compound & symmetry & theory & unit-cell volume (Z = 1) [Å³] \\
\hline
Cu1 Li3 Nb8 O22 & P1 & r²SCANh & 412.4 \\